DFT results

MACE-MPA-0 (machine-learned potential) run on Pb₅S₂Se₃ [I4/mmm] finished: lowest Γ-point phonon frequency excluding acoustic modes (imaginary reported as negative) = -46.03 cm⁻¹
PET-OMat-S (machine-learned potential) run on titanium orthosilicate [Cmmm], under biaxial strain of -1.6% in the (010) plane finished: lowest Γ-point phonon frequency excluding acoustic modes (imaginary reported as negative) = 149.0 cm⁻¹
DFT (LDA) run on beta1-trinickel silicide finished: lowest Γ-point phonon frequency excluding acoustic modes (imaginary reported as negative) = 211.6 cm⁻¹
DFT-PBEsol run on ScInGaN₃ (scandium indium gallium nitride) [Imm2], +2.4% biaxial strain in (001), no Poisson relaxation finished: lowest Γ-point phonon frequency excluding acoustic modes (imaginary reported as negative) = 118.4 cm⁻¹
MEAM (force field) run on fluorite-type platinum dialuminide [Fm-3m], under biaxial strain of +1.5% in the (110) plane finished: lowest Γ-point phonon frequency excluding acoustic modes (imaginary reported as negative) = 309.7 cm⁻¹
vdW-DF-C09 run on α-titanium nitride bromide, uniaxial strain ε = -3% along [001] finished: lowest Γ-point phonon frequency excluding acoustic modes (imaginary reported as negative) = 82.79 cm⁻¹
MACE-MPA-0 (machine-learned potential) run on TiNb₂N₃ (titanium niobium nitride) [P-6m2] finished: lowest Γ-point phonon frequency excluding acoustic modes (imaginary reported as negative) = 139.9 cm⁻¹
DFT-PBEsol run on Al₃P₂Sb [Imm2] finished: lowest Γ-point phonon frequency excluding acoustic modes (imaginary reported as negative) = 80.94 cm⁻¹, average κL at 300 K = 27.79 W/mK, mean phonon thermal conductivity κph at 300 K, excluding phonon-isotope scattering = 28.08 W/mK
PET-OMat-S (machine-learned potential) run on Al6PAs2Sb3 [P3m1] finished: lowest Γ-point phonon frequency excluding acoustic modes (imaginary reported as negative) = 36.15 cm⁻¹
DFT-PBEsol run on zinc-blende AlAs [F-43m], +1.5% uniaxial strain along [001] finished: lowest Γ-point phonon frequency excluding acoustic modes (imaginary reported as negative) = 351.4 cm⁻¹
DFT (r2SCAN) run on TaGeC2 [R3m] finished: lowest Γ-point phonon frequency excluding acoustic modes (imaginary reported as negative) = 101.9 cm⁻¹
revPBE run on TiTaRu2 [Fm-3m], at 12 GPa finished: lowest Γ-point phonon frequency excluding acoustic modes (imaginary reported as negative) = 178.3 cm⁻¹
PET-OMat-S (machine-learned potential) run on zinc-blende SiGe, under biaxial strain of -0.8% in the (001) plane finished: lowest Γ-point phonon frequency excluding acoustic modes (imaginary reported as negative) = 402.7 cm⁻¹, average κL at 300 K = 116.4 W/mK, in-plane (⊥ c) lattice thermal conductivity at 300 K = 115.4 W/mK, phonon thermal conductivity along the c-axis at 300 K = 118.3 W/mK, mean phonon thermal conductivity κph at 300 K, excluding phonon-isotope scattering = 161.4 W/mK
DFT-PBE run on zinc silicon nitride [P3m1], under biaxial strain of +1% in the (11-20) plane finished: lowest Γ-point phonon frequency excluding acoustic modes (imaginary reported as negative) = 163.7 cm⁻¹
DFT (r2SCAN) run on CrB-type nickel monoboride, +3% biaxial strain in (001), no Poisson relaxation finished: lowest Γ-point phonon frequency excluding acoustic modes (imaginary reported as negative) = 177.8 cm⁻¹
DFT (r2SCAN) run on ZrTi₃N₂ (zirconium titanium nitride) [Amm2] finished: lowest Γ-point phonon frequency excluding acoustic modes (imaginary reported as negative) = 75.33 cm⁻¹